Computed values

crystal  symmetry  theory  result
tetragonal NpMo₂O₆  P4₂/mnm, no. 136  r2SCAN+U  energy above hull 106 meV/atom; states at Fermi level 0.19 per eV per atom; unenhanced Sommerfeld coefficient 4.05 mJ/(mol K²); density 7.59 g/cm³; states at Fermi level with spin-orbit coupling 0.20 per eV per atom
monoclinic V₄Co₂Ir₃  C2/m, no. 12  r²SCAN  energy above hull 140 meV/atom; cohesive energy 5.82 eV/atom; states at Fermi level 0.81 per eV per atom; unenhanced Sommerfeld coefficient 17.10 mJ/(mol K²); density 12.77 g/cm³; formation energy with spin-orbit coupling -0.326 eV/atom
tetragonal Hf₄PdZn₃  P4/mmm, no. 123  r²SCAN  energy above hull 50 meV/atom; cohesive energy 4.56 eV/atom; states at Fermi level 0.51 per eV per atom; unenhanced Sommerfeld coefficient 9.68 mJ/(mol K²); density 11.87 g/cm³; formation energy with spin-orbit coupling -0.316 eV/atom
tetragonal BaAuSe₂  P4mm, no. 99  r2SCAN+rVV10  energy above hull 67 meV/atom; cohesive energy 4.04 eV/atom; states at Fermi level 0.18 per eV per atom; unenhanced Sommerfeld coefficient 1.68 mJ/(mol K²); density 7.20 g/cm³; formation energy with spin-orbit coupling -1.167 eV/atom